Calculated properties

Task: estimate the GGA-PBE result for NaAlSi [P4/nmm, tetragonal].
Answer: total magnetic moment per formula unit 0.00 μB

Task: estimate the r²SCAN result for CoNi2ZnN [P4/mmm].
Answer: magnetic moment per formula unit 1.76 μB